First-principles data

r2SCAN+U predicts that SrMnTeO₆ [P312, No. 149] (absolute temperature 600 K) has a frequency below which phonons contribute 50% of κL in 100 nm grains of 86 cm^-1 and a frequency below which phonons contribute 90% of κL in 100 nm grains of 314 cm^-1. r²SCAN predicts that Sn in place of Ga at the interface of Pd(001) on GaAs(001) (1.56×10¹⁴ per cm²) (remark: a lone dopant may differ; an idealized interface; this method failed its lab check on Si and Ge) has an n-SBH shift relative to the undoped interface of 0.01 eV.